AgPO2H2 in No. 12 was studied in PBE+D3(BJ), where its unit cell volume equals 317.2 Å³, its number of formula units Z equals 4 and its volume per atom equals 13.22 Å³.
CdInAsS in No. 160 was studied in MACE-MPA-0 (machine-learned potential), where its volume of the unit cell (hexagonal axes) equals 337.1 Å³ and its number of formula units Z equals 3.